DFT (PBEsol) run on InIrZrMg [F-43m, cubic] finished: cell volume = 281.5 Å³, number of atoms in the cell = 16